Simulation summary

HSE06 predicts that CaAsSe3 (P1) has a calculated direct gap Eg^dir of 1.82 eV and a bandgap calculated with spin–orbit coupling (SOC) of 1.62 eV.

r2SCAN shifted to the HSE06 gap gives Cu3GaAl2Se6 (C2) a refractive index for 589 nm light polarised parallel to the b-axis of 2.92, a RI at 589 nm (close to the ab-plane normal) of 2.97 and a real part of the refractive index at 589 nm with the electric field 3° off the a axis of 2.98.

r2SCAN+rVV10 gives Cd(0001) on B-terminated TiB2(0001) an ideal work of separation (W_sep) of 2.10 J m-2, an interfacial work of adhesion (bounded above by 2γ of the metal) of 0.92 J m-2, an equilibrium wetting angle θeq of 0 deg and an equilibrium interface separation deq of 2.32 Å.

r²SCAN predicts that Ca7Ge6 (Pnma) has an incompressibility of 46 GPa.